Formula; Symmetry; Theory; Remark; Result
LaAuSb2 (lanthanum gold antimonide); No. 129; r2SCAN+rVV10; -; "conventional cell volume 208.5 Å³; number of atoms in the cell 8"
UNI; No. 129; PBEsol+U+D3(BJ); doubtful: it relaxed to a cell whose proportions differ from the given one's by over 8%; "unit cell volume 136.7 Å³; number of atoms in the cell 6"
Rb2SeBr6; No. 225; r2SCAN+rVV10; -; "unit cell volume (Z = 4) 1146 Å³; volume per atom 31.84 Å³"
In6AlAs2P5; No. 8; SevenNet-0 (machine-learned potential); -; "cell volume 736.1 Å³; number of formula units Z 2"
In3GaTeSe2S; P1; HSE06+D3; -; "conventional cell volume 475.9 Å³; number of formula units Z 2; volume per atom 29.74 Å³"
antiperovskite Cr3GaN; -; PET-OMat-S (machine-learned potential); -; "unit cell volume 56.03 Å³; number of atoms in the cell 5; volume per atom 11.21 Å³"
LaCuS2 (lanthanum copper sulfide); No. 205; r2SCAN; -; unit cell volume (Z = 4) 372.5 Å³
K2TlSn3As3 (potassium thallium tin arsenide); No. 156; r2SCAN; -; unit cell volume (Z = 1) 280.8 Å³
Sr2GaGe (strontium gallium germanide); No. 38; r2SCAN; -; "unit cell volume 238.8 Å³; number of formula units Z 2"
β-K2SO4-type Tl2SeO4; -; LAK; -; "unit cell volume 544.0 Å³; number of atoms in the cell 28; volume per atom 19.43 Å³"
Ba23HgSb8(BO3)8; No. 156; HSEsol; -; "volume of the conventional unit cell (64 atoms) 1567 Å³; volume per atom 24.49 Å³"
CuCr5Se8; F-43m; PET-OMat-S (machine-learned potential); -; "conventional cell volume 1162 Å³; number of formula units Z 4"